Task: estimate the r2SCAN meta-GGA result for Ag3Sn2Ge3P6(110) surface [I-43m] (outermost layer 2 Ag, subsurface Ge2P3).
Answer: work function 4.8 eV

Q: What does r2SCAN and r2SCAN+rVV10 give for Ba2MgAsP [Cmc2_1] (remark: signs depend on the cell's orientation)?
A: The Pockels coefficient (r33) is -3.75 pm/V, the Pockels coefficient (r23) is 2.44 pm/V, the Pockels coefficient (r42) is 2.37 pm/V, the Pockels coefficient (r13) is 1.44 pm/V and the Pockels coefficient (r51) is 1.22 pm/V.

Q: What does TASK give for BaBi2Sc2O7 [R32]?
A: The calculated band gap is 5.2 eV.

Q: What does r2SCAN meta-GGA give for La2MnRh2 [Immm]?
A: The shear modulus is 16.1 GPa, the Young's modulus is 45.3 GPa, the Poisson ratio is 0.41, the density is 8.04 g/cm³, the hydrostatic bulk modulus is 82.7 GPa and the universal anisotropy index is 2.2.

Q: What does r2SCAN meta-GGA give for YMnSi [P4/nmm]?
A: The resistivity times mean free path along worst axis is 97.3 ×10⁻¹⁶ Ω m².

Q: What does r2SCAN + spin-orbit coupling give for holes in the valence band of CuIn2AsTe2 [I-4m2] (remark: The undoped crystal's own electrons and holes change the coefficient by 10 μV/K or more up to 10¹⁹ per cm³ at 300 K, up to 10¹⁹ at 600 K and up to 10²⁰ at 900 K, and the second set's often at heavier doping and lower temperature too. Those values, of which some even have their sign reversed, hang on the gap, and on giving electrons and holes the same relaxation time. r2SCAN usually makes a gap too narrow. HSE06 gives these bands a gap of 0.44 eV)?
A: The Seebeck coefficient at 600 K (doping 1e+19 per cm³) is 155 μV/K, the Seebeck coefficient at 600 K (doping 1e+20 per cm³) is 173 μV/K and the Seebeck coefficient at 600 K (doping 1e+21 per cm³) is 73 μV/K.

Q: What does SevenNet-l3i5 (machine-learned potential) give for Co2IrNi3Ga2 [P-4m2]?
A: The bulk modulus is 186 GPa.

Task: estimate the r2SCAN meta-GGA result for ScZr3Sn2C2 [P3m1].
Answer: shear modulus 83.9 GPa, Young's modulus 206 GPa, Poisson ratio 0.23, density 6.65 g/cm³, hydrostatic bulk modulus 127 GPa and universal anisotropy index 0.01

Task: estimate the r2SCAN + spin-orbit coupling result for C12H12O7 [P-1].
Answer: valence spin splitting 0.00 meV, valence spin splitting coefficient α 0.00 eV Å, conduction spin splitting 0.00 meV and conduction spin splitting coefficient α 0.00 eV Å

Task: estimate the HSE06 hybrid DFT result for the carbon-carbon pair (C_O–C_O) in beta-gallium oxide [C2/m] (remark: C_O–C_O(+6) may not be converged; the host may rearrange around C_O–C_O(+6)).
Answer: net spin moment (charge +6) 0 μB

Q: What does TM give for ZrTiSe4 [P2/m]?
A: The calculated band gap is 0.0 eV.

Q: What does r2SCAN+rVV10 give for BaPdAl [P4/nmm]?
A: The electrons per atom (filled shells, Ba 5p) is 6.0, the band centre from the Fermi level (filled shells, Ba 5p) is -14.07 eV, the electrons per atom (filled shells, Pd 4d) is 9.4, the band centre from the Fermi level (filled shells, Pd 4d) is -3.56 eV, the electrons per atom (filled shells, Al 3p) is 2.2 and the band centre from the Fermi level (filled shells, Al 3p) is -3.08 eV.

Task: estimate the r2SCAN meta-GGA result for La12InSi6 [Im-3].
Answer: states at the Fermi level per eV per atom of its element (La 5d) 0.58, states at the Fermi level per eV per atom of its element (La 4f) 0.041, states at the Fermi level per eV per atom of its element (In 5s) 0.003, states at the Fermi level per eV per atom of its element (In 5p) 0.13 and states at the Fermi level per eV per atom of its element (Si 3p) 0.071

Q: What does r2SCAN meta-GGA give for the 193Ir Mössbauer resonance in MgMo2Ir3 [P4/mmm]?
A: The mean isomer shift against Ir metal is 0.90 mm/s.

Q: What does HSE06 hybrid DFT give for half-Heusler titanium cobalt antimonide(110) surface [F-43m] (outermost layer TiCoSb, subsurface TiCoSb, from the bulk band edges)?
A: The surface ionization energy is 4.7 eV.

Task: estimate the DFT (PBEsol) result for Ba2SrLu4O9 [R32] (at p = 10 GPa).
Answer: volume 15 Å³ per atom

Task: estimate the r2SCAN meta-GGA result for LaYPtZn [Amm2].
Answer: volume 25 Å³ per atom

Task: estimate the r2SCAN meta-GGA result for Hg2CdSeTe2 [Cm].
Answer: mean distance from the Cd site to its 4 nearest neighbours 2.789 Å

Task: estimate the HSE06 + spin-orbit coupling result for AgRhSe2 [R-3m].
Answer: undoped Seebeck coefficient (600 K) -498 μV/K and undoped Seebeck coefficient (900 K) -379 μV/K

Q: What does r2SCAN+rVV10 with HSE06 band edges give for oxygen substituting for bismuth in cubic antiperovskite Sr3BiN (in the growth regime where the defect forms most readily)?
A: The formation energy with Fermi level at valence band top (charge +1) is 2.08 eV, the formation energy with Fermi level at valence band top (charge 0) is 2.57 eV and the formation energy with Fermi level at valence band top (charge -1) is 3.63 eV.

Q: What does an optimally tuned hybrid (PBE-based) give for Li3BaCaPN4 [Cc]?
A: The tuned share of exact exchange at short range is 20.0 % and the spread of the Wannier function that it's tuned on is 3.18 Å².

Q: What does r2SCAN shifted to the HSE06 gap + spin-orbit coupling give for SrPb2US6 [R3]?
A: The refractive index at 589 nm (across c) is 3.28 and the refractive index at 589 nm (along c) is 2.95.

Q: What does r2SCAN meta-GGA give for SrAu3In4 [P4/mmm]?
A: The mean Bader charge (Sr) is 1.47 e, the mean Bader charge (Au) is -1.10 e and the mean Bader charge (In) is 0.46 e.

Task: estimate the r2SCAN + spin-orbit coupling result for Ti3CoAl3Si2 [P-62m].
Answer: spin magnetisation 0.21 T